Calculated properties

Calculations on Mg<sub>2</sub>Ga<sub>2</sub>PN<sub>5</sub> (Pc, #7) with r2SCAN+rVV10 yield a magnetic moment per formula unit of 0.00 μB.
With HSE06, we obtain for Na2GeS3 (P21/c) a magnetic moment per formula unit of 0.00 μB.
Calculations on diboron trioxide (I2<sub>1</sub>3, #199) with r2SCAN yield a magnetic moment per formula unit of 0.00 μB.
Calculations on CoCu (P3m1) with r2SCAN yield a magnetic moment per formula unit of 1.81 μB.